Simulation summary

| crystal | space group | theory | result |
|---|---|---|---|
| CaAs2O6 | P-31m, #162 | r²SCAN+rVV10 | unit cell volume (9 atoms) 102.3 Å³ |
| CuBiH4 | Cmmm, #65 | r2SCAN | unit cell volume (Z = 2) 135.4 Å³ |
| BiCuMo2O8 | P1, #1 | r2SCAN | unit cell volume (12 atoms) 157.4 Å³ |
| Sr2Zn2Al | Immm, #71 | HSE06 | unit cell volume (10 atoms) 272.5 Å³ |
| Si3C | P3m1, #156 | r²SCAN+rVV10 | unit cell volume 58.52 Å³; number of atoms in the cell 4 |
| HfTa2 | P-3m1, #164 | r²SCAN+D4 | unit cell volume 57.66 Å³; number of formula units Z 1 |
| BaTa3Zn5 | P-3m1, #164 | r2SCAN | unit cell volume 1538 Å³; number of formula units Z 8 |
| LiHfPtGa | F-43m, #216 | HSE06 | unit cell volume (16 atoms) 246.7 Å³ |
| SrMg2O3 | Immm, #71 | r2SCAN | unit cell volume (Z = 2) 146.5 Å³ |
| CsTa2O5F | Imma, #74 | r²SCAN+rVV10 | unit cell volume 579.2 Å³; number of atoms in the cell 36; volume per atom 16.09 Å³ |
| Au2HgSiSe2Te2 | Fmm2 | PBEsol | unit cell volume (32 atoms) 882.4 Å³; volume per atom 27.58 Å³ |
| Rb2NaTiOF5 | I4mm, #107 | r2SCAN | unit cell volume 303.4 Å³; number of atoms in the cell 20 |
| ScCr4C4 | I4/m, #87 | SevenNet-0 (machine-learned potential) | unit cell volume 183.0 Å³; number of atoms in the cell 18; volume per atom 10.17 Å³ |
| HZn2PO5 | P-1 | r2SCAN | unit cell volume 194.1 Å³; number of formula units Z 2 |
| ordered CsSnCl1.5Br1.5 | P-4m2, #115 | PBE+D3 | unit cell volume (10 atoms) 376.1 Å³ |
| Cr5Ru3 | P4/mmm | HSE06 | unit cell volume (8 atoms) 97.09 Å³; volume per atom 12.14 Å³ |
| GaInAlN3 | Imm2, #44 | PBEsol | unit cell volume (Z = 2) 122.3 Å³ |
| Pd2CuZn | I-4m2, #119 | r2SCAN | unit cell volume 109.8 Å³; number of formula units Z 2; volume per atom 13.72 Å³ |
| CaMgGe | F-43m, #216 | PBEsol+D3 | unit cell volume (Z = 4) 296.1 Å³ |
| TaZrC2 | R-3m, #166 | r2SCAN | unit cell volume (hexagonal axes, 12 atoms) 143.8 Å³ |
| Be4AsTe2I | I-4 | r²SCAN+rVV10 | unit cell volume (Z = 2) 344.5 Å³; volume per atom 21.53 Å³ |
| Ba2SrAg | P4mm | r2SCAN | unit cell volume (Z = 1) 185.5 Å³; volume per atom 46.39 Å³ |
| Cs3Rb2OsO6 | C2/m, #12 | r2SCAN | unit cell volume 492.5 Å³; number of atoms in the cell 24 |
| Ti2CuAu2 | C2/m | r2SCAN | unit cell volume (20 atoms) 317.8 Å³; volume per atom 15.89 Å³ |
| Hf5TiSi6 | C2, #5 | PBEsol | unit cell volume (24 atoms) 391.6 Å³; volume per atom 16.32 Å³ |
| LiSrLaSn3O9 | P3m1, #156 | SevenNet-0 (machine-learned potential) | unit cell volume 206.1 Å³; number of formula units Z 1; volume per atom 13.74 Å³ |
| ordered K0.5Na0.5NbO3 | Pmm2, #25 | PBEsol | unit cell volume (10 atoms) 125.8 Å³; volume per atom 12.58 Å³ |
| PdRu2O4 | P21/c | r2SCAN | unit cell volume 317.5 Å³; number of formula units Z 4; volume per atom 11.34 Å³ |
| In2Sn2Sb3 | R-3m, #166 | rev-vdW-DF2 | unit cell volume (hexagonal axes) 613.4 Å³; number of formula units Z 3; volume per atom 29.21 Å³ |
| CoPtSi2 | P21, #4 | LDA | unit cell volume 97.93 Å³; number of atoms in the cell 8 |
| C11H6ClO3P | P-1, #2 | r²SCAN+D3(BJ) | unit cell volume 488.8 Å³; number of formula units Z 2 |
| MgHfNi2 | P4/mmm, #123 | PBEsol | unit cell volume (4 atoms) 58.14 Å³; volume per atom 14.53 Å³ |